r²SCAN with independent particles and HSE06's gap, where absorption reaches 1 per μm run on Zn2TaN3 in Cmc21, gap: HSE06, wavelength: 589, thickness: 500 (remark: by direct transitions alone, 0.20 eV above the indirect gap) finished: photon energy at which the absorption coefficient reaches 1 μm⁻¹ = 3.82 eV
r²SCAN with independent particles and HSE06's gap, where absorption reaches 1 per μm run on Bi2TeSe2 in No. 62, gap: HSE06, wavelength: 589, thickness: 500 (remark: by direct transitions alone, 0.17 eV above the indirect gap) finished: photon energy at which the absorption coefficient reaches 1 μm⁻¹ = 1.43 eV
r²SCAN+U with independent particles and r²SCAN+U's gap, where absorption reaches 1 per μm run on HoCuO3 in No. 62 (remark: by direct transitions alone, 0.12 eV above the indirect gap) finished: photon energy at which the absorption coefficient reaches 1 μm⁻¹ = 1.22 eV
r²SCAN+U with independent particles and r²SCAN+U's gap, where absorption reaches 1 per μm run on Sr2NbVO6 in I4/m (remark: by direct transitions alone, 1.79 eV above the indirect gap) finished: photon energy at which the absorption coefficient reaches 1 μm⁻¹ = 2.32 eV